Q: What does r2SCAN+rVV10 shifted to the HSE06 gap give for monoclinic C9H14O5 (space group P2_1)?
A: The refractive index at long wavelengths is 1.56, the electronic permittivity is 2.44, the refractive index at 589 nm is 1.57, the birefringence at long wavelengths is 0.040, the birefringence at 589 nm is 0.043 and the Abbe number is 73.

Task: estimate the r2SCAN shifted to the HSE06 gap result for pyrochlore lutetium stannate.
Answer: refractive index at long wavelengths 1.96, electronic permittivity 3.85, refractive index at 589 nm 1.99, Abbe number 43, onset of direct absorption at 1 per μm 4.89 eV and theoretical onset above band gap 0.47 eV

Task: estimate the r2SCAN+rVV10 shifted to the HSE06 gap result for monoclinic NdPrTl2S4 (space group P2/m).
Answer: refractive index at long wavelengths 2.58, electronic permittivity 6.64, refractive index at 589 nm 2.77, birefringence at long wavelengths 0.022, birefringence at 589 nm 0.030 and onset of direct absorption at 1 per μm 2.97 eV

Q: What does r2SCAN+rVV10 shifted to the HSE06 gap give for monoclinic BiAgBaSe3 (space group P2_1/m)?
A: The refractive index at long wavelengths is 2.97, the electronic permittivity is 8.80, the refractive index at 589 nm is 3.42, the birefringence at long wavelengths is 0.138, the birefringence at 589 nm is 0.198 and the onset of direct absorption at 1 per μm is 2.22 eV.

Q: What does r2SCAN+U shifted to the HSE06 gap give for monoclinic ScCoF5 (space group C2/c)?
A: The refractive index at long wavelengths is 1.50, the electronic permittivity is 2.27, the refractive index at 589 nm is 1.52, the birefringence at long wavelengths is 0.052, the birefringence at 589 nm is 0.056 and the Abbe number is 63.

Q: What does r2SCAN+U+rVV10 shifted to the HSE06 gap give for triclinic NH4FeBr3 (space group P1)?
A: The refractive index at long wavelengths is 1.86, the electronic permittivity is 3.45, the refractive index at 589 nm is 1.90, the birefringence at long wavelengths is 0.037, the birefringence at 589 nm is 0.045 and the Abbe number is 26.

Task: estimate the r2SCAN shifted to the HSE06 gap result for Bi2ZnTiO6 (space group P4mm).
Answer: refractive index at long wavelengths 2.36, electronic permittivity 5.55, refractive index at 589 nm 2.47, birefringence at long wavelengths 0.122, birefringence at 589 nm 0.155 and Abbe number 16

Q: What does r2SCAN+rVV10 shifted to the HSE06 gap give for Fr3PaSe4 (space group Cmmm)?
A: The refractive index at long wavelengths is 2.19, the electronic permittivity is 4.82, the refractive index at 589 nm is 2.39, the birefringence at long wavelengths is 0.178, the birefringence at 589 nm is 0.257 and the onset of direct absorption at 1 per μm is 2.46 eV.

Q: What does r2SCAN+rVV10 shifted to the HSE06 gap give for orthorhombic Pd3K2Se4 (space group Fddd)?
A: The refractive index at long wavelengths is 2.89, the electronic permittivity is 8.34, the refractive index at 589 nm is 3.77, the birefringence at long wavelengths is 0.278, the birefringence at 589 nm is 0.699 and the onset of direct absorption at 1 per μm is 1.68 eV.

Task: estimate the r2SCAN shifted to the HSE06 gap result for monoclinic strontium carbonate (SrCO3) (space group P2_1/m).
Answer: refractive index at long wavelengths 1.62, electronic permittivity 2.63, refractive index at 589 nm 1.63, birefringence at long wavelengths 0.167, birefringence at 589 nm 0.175 and Abbe number 69
In the lab, SrCO3 (Pnma) shows a refractive index of 1.61 (at 589 nm). In the lab, SrCO3 (strontianite, Pnma) shows a size of the birefringence of 0.15 (single crystal, at 589 nm).

Q: What does r2SCAN+rVV10 shifted to the HSE06 gap give for monoclinic C6H14N4O8S2 (space group Cc)?
A: The refractive index at long wavelengths is 1.70, the electronic permittivity is 2.91, the refractive index at 589 nm is 1.73, the birefringence at long wavelengths is 0.179, the birefringence at 589 nm is 0.205 and the Abbe number is 31.

Task: estimate the r2SCAN+rVV10 shifted to the HSE06 gap result for triclinic C7H7N2O8Pr (space group P-1).
Answer: refractive index at long wavelengths 1.71, electronic permittivity 2.91, refractive index at 589 nm 1.74, birefringence at long wavelengths 0.272, birefringence at 589 nm 0.297 and Abbe number 33